Sn2NF4Cl [Pmmm] was studied in PET-MAD-S 1.6 (machine-learned potential), where its unit cell volume (8 atoms) equals 160.1 Å³.

Y3NiAg2In3 [P-62m] was studied in r2SCAN, where its unit-cell volume equals 198.5 Å³ and its number of formula units Z equals 1.

antifluorite Na₂O was studied in LDA, where its cell volume equals 159.1 Å³ and its number of formula units Z equals 4.

AlYN₂ [P3m1, no. 156] was studied in PET-MAD-S 1.6+D3(BJ) (machine-learned potential), where its cell volume V (Z = 1) equals 56.67 Å³.

Within r²SCAN+rVV10, YLa₃Te₆ [R3, no. 146] is found to have a volume of the unit cell (hexagonal axes, Z = 3) of 1186 Å³.

Within PBEsol, AlIn₂Sc₂N₅ [R3m, no. 160] is found to have a volume of the conventional unit cell (hexagonal axes) of 335.7 Å³, a number of formula units Z of 3 and a volume per atom of 11.19 Å³.

ScS [P6₃/mmc, no. 194] was studied in r2SCAN, where its cell volume V equals 142.0 Å³ and its number of formula units Z equals 4.

Within GFN1-xTB (tight binding), In2GaAlN4 [Cm] is found to have a cell volume of 472.8 Å³ and a number of formula units Z of 4.